Within r2SCAN+U, CoRhF6 [P-1] is found to have a volume of the conventional unit cell of 97.12 Å³, a number of formula units Z of 1 and a volume per atom of 12.14 Å³.
ordered Ba0.5Sr0.5 [P4/mmm] was studied in PET-OMAD-S (machine-learned potential), where its unit cell volume equals 111.5 Å³, its number of atoms in the cell equals 2 and its volume per atom equals 55.77 Å³.
Zr3AlS [Cmcm] was studied in r²SCAN, where its cell volume V (20 atoms) equals 403.4 Å³.
Within GGA-PBE, IrCu [R-3m] is found to have a unit cell volume (hexagonal axes, 6 atoms) of 80.72 Å³.
Within GGA-PBE, Mg2TaN3 [Cc] is found to have a cell volume V of 254.9 Å³ and a number of formula units Z of 4.
Within DFT-LDA, SnAgGe [F-43m] is found to have a unit cell volume of 259.5 Å³ and a number of formula units Z of 4.
Within GGA-PBEsol, LuScO2 [R-3m] is found to have a cell volume V (hexagonal axes) of 187.0 Å³ and a number of formula units Z of 3.
Cu3Cr4Ti2Se12 [C2/c] was studied in r²SCAN, where its unit-cell volume (Z = 4) equals 1708 Å³ and its volume per atom equals 20.33 Å³.